First-principles data

At the r2SCAN+rVV10 level, Cs2Se3 (Cmc21) shows a NN Se–Se separation of 2.38 Å and a first-neighbor distance r(Cs–Se) of 3.55 Å.
According to r2SCAN+U shifted to the HSE06 gap, Sr4Ca3MnO8 (R-3m) has a n_∞ of 1.86, a high-frequency dielectric constant ε_∞ of 3.47, an index of refraction at 589 nm of 1.90, a static electronic birefringence of 0.002, a birefringence at 589 nm of 0.002 and a reciprocal dispersive power of 36.
According to r2SCAN+rVV10, ML MoS2 in contact with CoSi2(111) has an unrelaxed W_sep of 0.381 J/m^2, an interface distance d of 3.083 Å, a work function Φ of the contact of 5.236 eV and a ΔE_vac on adding the sheet of -0.013 eV.
According to DFT (r2SCAN), CaAl3 (Pmmn) has a reflectivity (450 nm) of 69 %, a reflectivity (550 nm) of 65 %, a reflectivity (633 nm) of 64 % and a reflectivity (650 nm) of 64 %.
At the DFT (r2SCAN) level, SrPd2Ga2 (P4/nmm) shows a shear modulus of 20.7 GPa, a tensile modulus of 57.5 GPa, a Poisson's ratio of 0.39, a theoretical density of 7.33 g/cc, an inverse volume compressibility of 87.2 GPa and a universal elastic anisotropy index of 1.7.
At the DFT (r2SCAN) level, Y2Ru2Al (Cmce) shows a free-carrier plasma energy without interband screening of 3.10 eV, an unscreened plasma energy (minimum over polarisation directions) of 2.88 eV, a position of the lowest plasmon resonance of 13.19 eV, a plasmonic figure of merit −ε′/ε″ at 633 nm of 0.08, a solar absorptance α_s (opaque) of 43 % and a fraction of daylight transmitted by a 10-nm-thick film of 25 %.
At the r2SCAN+rVV10 level, Pt3S2 (R-3m) shows a total magnetic moment per atom of 0.00 μB/atom.
At the r2SCAN+rVV10 level, ordered Ca4Sb2.5As0.5 (I-4) shows an average QTAIM atomic volume of Ca of 15.2 Å3, an average QTAIM atomic volume of Sb of 48.7 Å3 and an average QTAIM atomic volume of As of 42.5 Å3.
According to HSE06 + SOC, BaAg2TiS4 (I222) has a Seebeck coefficient S_a of the undoped material at 900 K of 534 μV/K, a thermoelectric power of the undoped crystal parallel to the b axis at 900 K of 576 μV/K and a S_c (undoped, 900 K) of 422 μV/K.
According to GAM, Rb2AuCl (R-3m) has a low-frequency dielectric constant of 5.8.
At the DFT (r2SCAN) level, AgGaSiS4 (I-4) shows a conduction-band Fröhlich electron–phonon coupling constant of 0.694, an E_b (electron polaron) of 25 meV, an electron-polaron mass m_pol of 0.34 mₑ, a hole Fröhlich parameter α_h of 2.02, an E_bind of the hole polaron of 75 meV and a polaron-renormalised hole mass of 3.6 mₑ.
According to r2SCAN+rVV10, Pm-3m FeRh(110) on Pm-3m SrHg(100) has an interfacial work of separation of 2.24 J/m^2, a shortest interatomic distance across the interface of 2.60 Å and a Φ(film) − Φ(substrate) of 0.904 eV.
According to PET-OMat-S (machine-learned potential), AuCuSb (F-43m) has a lowest zone-center optical phonon frequency (negative if imaginary) of 77.28 cm^-1.
At the r2SCAN+rVV10 level, amorphous As25Se54Te21 (remark: a learned potential made the glass) shows a specific heat capacity in the harmonic approximation at 100 K of 0.211 J/(g K), a specific heat capacity in the harmonic approximation at 150 K of 0.243 J/(g K), a specific heat capacity in the harmonic approximation at 200 K of 0.259 J/(g K), a specific heat capacity in the harmonic approximation at 250 K of 0.267 J/(g K), a specific heat capacity in the harmonic approximation at room temperature of 0.272 J/(g K) and a specific heat capacity in the harmonic approximation at 400 K of 0.276 J/(g K).
At the M11-L level, KBiS2 (P-3m1) shows a median of the energy distribution of optical transitions of 4.653 eV.
According to r2SCAN + SOC, electrons in SnGe4O9 (C2) has a S at carrier concentration 1e+18 cm⁻³ and T = 900 K of -771 μV/K, a S at carrier concentration 1e+19 cm⁻³ and T = 900 K of -572 μV/K, a S at carrier concentration 1e+20 cm⁻³ and T = 900 K of -375 μV/K and a S at carrier concentration 1e+21 cm⁻³ and T = 900 K of -181 μV/K.
At the r2SCAN+U level, Cs2KNiF6 (I4/mmm) shows an average QTAIM charge of Cs of 0.92 e, an average QTAIM charge of K of 0.89 e, an average QTAIM charge of Ni of 1.74 e and an average QTAIM charge of F of -0.75 e.
According to AM05, La4Pd2Zn2BC (I4/mmm) has a calculated electronic band gap of 0.00 eV.
According to PBEsol+DMFT, Cr2NiAu (P4/mmm) (remark: doubtful: the run may have ended in a false, metastable or unconverged electronic or spin state) has a largest lasting magnetic moment of any d shell in the paramagnetic regime of 2.892 μ_B and a maximum instantaneous local moment of a d shell of 3.338 μ_B.
At the r2SCAN+DMFT at 600 K with a fixed double counting level, Cu3Au-type MnPt3 shows a magnetic-ion contribution to the states at the poorer edge of the DMFT gap (0 if there is no gap or a wide band sets it) of 0.00 % and a site-averaged persistent magnetic moment μ_Mn in DMFT of 3.91 μ_B.
At the r2SCAN+rVV10 level, Nd2Bi (I4/mmm) shows a formation enthalpy of -0.87 eV atom⁻¹.
At the r2SCAN+rVV10 level, Sn2H3CPO3Cl2 (P-1) shows an upper limit of the phonon spectrum of 3135 cm^-1, a mean phonon frequency of 666 cm^-1, a Debye characteristic temperature from the first moment of the phonon spectrum of 1278 K, a width of the largest phonon bandgap of 1590 cm^-1, an E_ZPE of 123.9 meV atom⁻¹ and an isochoric specific heat capacity (298 K) of 0.478 J/(g K).
According to r2SCAN + SOC, zirconium(IV) nitride (Pnma) has a thermoelectric power of the undoped crystal at 900 K with density-of-states scattering of 504 μV/K.
According to DFT (r2SCAN), CuCoPtS4 (Imma) (for T = 600 K) has a κ_L of 9.2 W/(m K), a κ_L (isotopically pure) of 9.2 W/(m K), a phonon thermal conductivity for a grain size of 100 nm of 5.0 W/(m K), a thermal diffusivity due to phonons of 3.8 mm²/s, an isochoric heat capacity per unit volume of 2.44 MJ/(m³ K) and a heat-capacity-weighted mean anharmonic linewidth relative to frequency (%) of 1.6.